We ran rev-vdW-DF2 on ReBiO5 (space group P-1) and found that its unit cell volume (14 atoms) is 230.7 Å³.

We ran Tersoff (force field) on GeSi3 (space group Pm) and found that its cell volume is 247.7 Å³ and its number of formula units Z is 3.

We ran MACE-MPA-0 (machine-learned potential) on CrB-type NbB (space group Cmcm) and found that its unit cell volume (Z = 4) is 92.38 Å³ and its volume per atom is 11.55 Å³.

We ran HSE06+D3(BJ) on TaWS4 (space group Pmma) and found that its volume of the conventional unit cell (12 atoms) is 210.1 Å³.

When Ga8Zn15MgO16N8 (space group P1) is calculated with B3LYP, the unit cell volume is 581.3 Å³, the number of formula units Z is 1 and the volume per atom is 12.11 Å³.

When ZnPtHfMg (space group P4_2/mmc) is calculated with PBEsol, the volume of the unit cell is 134.1 Å³ and the number of atoms in the cell is 8.

When MoNb (space group Cmmm) is calculated with LDA, the cell volume (4 atoms) is 63.79 Å³ and the volume per atom is 15.95 Å³.

When hcp Sr (space group P6_3/mmc) is calculated with PBEsol, the unit cell volume (2 atoms) is 104.7 Å³.

We ran r2SCAN on Bi3RhZrIr3O14 (space group C2) and found that its cell volume V (Z = 2) is 537.7 Å³.

We ran r2SCAN on InB2NSb2 (space group Cm) and found that its volume of the conventional unit cell is 226.5 Å³ and its number of atoms in the cell is 12.

When PtNbTa2 (space group P4/mmm) is calculated with r2SCAN-L, the conventional cell volume (4 atoms) is 69.14 Å³.

We ran PBE+D3(BJ) on HfVSe4 (space group P2/m) and found that its unit cell volume (6 atoms) is 128.7 Å³ and its volume per atom is 21.45 Å³.

When C7H13N3 (space group P-1) is calculated with r2SCAN+rVV10, the volume of the conventional unit cell (Z = 2) is 346.8 Å³.

When Pt3Bi2 (space group P-3m1) is calculated with PET-OMAD-S (machine-learned potential), the conventional cell volume is 107.2 Å³, the number of atoms in the cell is 5 and the volume per atom is 21.45 Å³.

When CdPb2Cl6 (space group I4/mmm) is calculated with r2SCAN, the unit cell volume is 485.2 Å³ and the number of atoms in the cell is 18.

We ran PET-MAD-S 1.6 (machine-learned potential) on CaFr4P2 (space group R-3m) and found that its cell volume V (hexagonal axes, Z = 3) is 1052 Å³.

We ran EAM (force field) on Fe7Co (space group Fm-3m) and found that its unit-cell volume (Z = 4) is 374.7 Å³.

We ran PBEsol on Zn4S3Te (space group R3m) and found that its cell volume (hexagonal axes) is 509.8 Å³, its number of formula units Z is 3 and its volume per atom is 21.24 Å³.

When TiPt3Se8 (space group C2/m) is calculated with rev-vdW-DF2, the volume of the conventional unit cell (Z = 2) is 510.3 Å³.

When PbSnSSe (space group R3m) is calculated with PBEsol, the unit cell volume (hexagonal axes, Z = 3) is 310.2 Å³.

When BaSi (space group Cmcm) is calculated with r2SCAN+rVV10, the cell volume is 248.6 Å³ and the number of atoms in the cell is 8.

We ran r2SCAN on Zn4SnSiO8 (space group F-43m) and found that its unit cell volume is 598.2 Å³ and its number of atoms in the cell is 56.

When hcp Y is calculated with PET-OMAD-S (machine-learned potential), the unit cell volume (2 atoms) is 62.65 Å³.

We ran r2SCAN+rVV10 on K5PdAuO2 (space group P4/mmm) and found that its volume of the unit cell is 249.0 Å³ and its number of formula units Z is 1.